We ran r²SCAN on Fe7Al (space group I4/mmm) and found that its largest atomic moment is 2.70 μB, its magnetisation is 2.16 T, its size of the spin polarisation at Fermi level is 27 % and its lead of parallel spins over the best other order is 89 meV per magnetic atom.